Calculated properties

TlF (space group Fm-3m)
functional: LDA
unit cell volume: 157.8 Å³
number of atoms in the cell: 8